Computed values

When CdCsLaTe3 (Cmcm) is calculated with SevenNet-l3i5 (machine-learned potential), the ΔE_f is -1.19 eV/atom.